| formula | space group | functional | ionisation energy of a hydrogen-like donor [meV] | donor Bohr radius [Å] | effective static dielectric constant seen by a point charge |
|---|---|---|---|---|---|
| ZnCu₂SiSe₂S₂ | C2 | r2SCAN | 29.2 | 25.4 | 9.7 |
| AlGaIn₂P₄ | P4̄2c | r2SCAN | 29.7 | 20.8 | 11.5 |